First-principles data

Within r²SCAN, V2FePt8 [C2/m] is found to have a N_3d(EF) of V in states/(eV·V atom) of 1.48, a N_3d(EF) of Fe in states/(eV·Fe atom) of 0.62 and a N_5d(EF) of Pt in states/(eV·Pt atom) of 0.51. Within r2SCAN+rVV10, Mn2VS4 [Pnma] (remark: the magnetic order is undecided) is found to have a maximum local magnetic moment of 4.19 Bohr magnetons, a net magnetization of 0.52 T, a magnitude of the spin polarisation of the Fermi-level density of states of 100 % and a min(E_non-FM) − EFM of -29 meV per magnetic atom. Within r²SCAN, Y4ScAs5 [I4/m] is found to have a shear modulus of elasticity of 57.0 GPa, a modulus of elasticity of 139 GPa, a Poisson coefficient of 0.22, a theoretical density of 5.39 g/cm3, an inverse volume compressibility of 82.9 GPa and a Ranganathan–Ostoja-Starzewski anisotropy index of 0.42. Within LDA, the LiNbO3-type MgSnO3(11-20) surface (10.5 Å film) is found to have a computed band-gap energy of 1.13 eV. Experimentally, MgSnO3 (phase not stated) has an optical gap of 3.38 eV (film, direct allowed, spray-deposited from 1:1 Mg:Sn solution, annealed at 500 C, Tauc plot). Ta2VSe2S4 [R3m] was studied in r2SCAN+rVV10, where its formation energy equals -1.09 eV per atom. Within r²SCAN, DyCu4Ag [F-43m] is found to have a formation energy of -0.25 eV per atom. Sc2IrPt3Sn4 [P-4m2] was studied in r²SCAN, where its reflectance (λ = 450 nm) equals 50 %, its reflectance (λ = 550 nm) equals 56 %, its reflectance (λ = 633 nm) equals 57 % and its reflectance (λ = 650 nm) equals 57 %. Ba7Mn8V2O10F23 [Cmmm] was studied in r2SCAN+U, where its net spin moment equals 0.34 μB/atom. Within r2SCAN+rVV10, Ba4OBr6 [P6_3mc] (at 300 K) is found to have a phonon thermal conductivity along the a axis of 0.74 W m-1 K-1, a lattice thermal conductivity along the b axis of 0.74 W m-1 K-1 and a κph ∥ c of 0.70 W m-1 K-1. C26H20B2Cl2N4O4 [P-1] was studied in r2SCAN+rVV10, where its elastic modulus c24 equals 0.3 GPa, its elastic modulus c25 equals -2.6 GPa, its elastic modulus c26 equals 0.1 GPa, its elastic modulus c34 equals -0.2 GPa, its elastic modulus c35 equals 10.2 GPa and its elastic modulus c36 equals -0.5 GPa. Within PBEsol+D3(BJ), the ordered MgS0.5Se0.5(110) surface [I-42d] (12.3 Å film) is found to have a surface energy σ of 0.79 J/m2. Within r²SCAN, Sr2PtAl7 [P-4m2] (remark: metallic, and in good metals electrons carry most of the heat) is found to have a longitudinal wave speed cL of 4.94 km/s and a minimal lattice thermal conductivity (k_min) of 0.73 W m-1 K-1.